## AgF₈GaNi₂ (Cmmm)
r²SCAN+U and HSE06 results
highest polar longitudinal frequency: 598 cm-1

## Ga₁₆Ni₇Ti₆ (Fm-3m)
DFT-r2SCAN results
remark: metallic, and in good metals electrons carry most of the heat
electronic thermal conductivity by Wiedemann Franz at 300 K: 8.5 W/(m K)
bulk over shear modulus: 1.73
longitudinal sound speed: 5.71 km/s
transverse sound speed: 3.26 km/s
mean sound speed: 3.63 km/s
Debye temperature: 448 K
minimum lattice thermal conductivity: 1.2 W/(m K)

## TaC(100)/Ba₂SnO₄(001) stack
r²SCAN+rVV10 with HSE06 band edges results
remark: this method failed a lab check: a barrier's change between two metals on one substrate
electron barrier: 0.88 eV
hole barrier: 3.54 eV

## Mo₂RuTi (Immm)
optB88-vdW results
density of states within about 0.2 eV of the Fermi level: 0.685 states/eV per atom
mean Fermi velocity: 5.482 10⁵ m/s

## ZnSO4 (I-4)
DFT-r2SCAN results
shear modulus: 10.0 GPa
Young's modulus: 25.5 GPa
Poisson ratio: 0.27
density: 2.99 g/cm³
hydrostatic bulk modulus: 17.6 GPa
universal anisotropy index: 1.4
measured: ZnSO4 (orthorhombic, Pnma): density = 3.8 g/cm³ (298 K)

## BaBiHMg (P3m1)
r²SCAN+rVV10 results
gap slope with pressure: -26.7 meV/GPa
calculated gap slope with log volume: 0.86 eV
calculated least direct gap slope with log volume: -1.95 eV
hydrostatic bulk modulus: 32.0 GPa

## AsAuO₄ (C2/c), native arsenic interstitial
DFT-HSE06 results
transition level above valence band (+3/+1): 0.23 eV
transition level below conduction band (+3/+1): 3.48 eV

## AlBeNa₃O₈Si₂(011) (P2₁2₁2), terminated by 2 O, with Be beneath, from the bulk band edges
DFT-r2SCAN results
surface electron affinity: 1.85 eV

## Ga₂O₄Zn (Imma), native zinc interstitial
DFT-HSE06 results
remark: further charges may be stable
transition level above valence band (+2/+1): 3.25 eV
transition level below conduction band (+2/+1): 0.11 eV
transition level above valence band (+1/0): 3.34 eV
transition level below conduction band (+1/0): 0.03 eV

## Cu₃Zn₄ (P6₃/m)
DFT-r2SCAN results
mean Bader basin volume (Cu): 12.6 Å³
mean Bader basin volume (Zn): 12.7 Å³

## CuMg₃₀O₃₂V (P4/mmm)
r²SCAN+U results
net moment: 0.03 μB per atom

## BaNa₂P₂ (I4/mmm)
revTPSS results
volume: 24.8 Å³ per atom

## CsYS2 (R-3m)
DFT-PBEsol results
remark: without LO-TO splitting
top optical phonon: 268 cm⁻¹

## orthorhombic Sr2Si (Pnma), C on Si's site
r²SCAN with HSE06 band edges results
unpaired electrons (charge +2): 2
unpaired electrons (charge +1): 1
unpaired electrons (charge 0): 0.00

## Cs9TaAs8I6 (P4), (102) surface
r²SCAN+rVV10 results
remark: perhaps lowered by a distortion
surface energy: 0.24 J/m²

## La₂P₂PtRh (P-6m2)
DFT-r2SCAN results
resistivity times mean free path along worst axis: 449 ×10⁻¹⁶ Ω m²